formula & space group & method & bulk modulus B [GPa] \\
\hline
NiPt$_{3}$ & P$\bar{3}$m1 & r2SCAN meta-GGA & 244 \\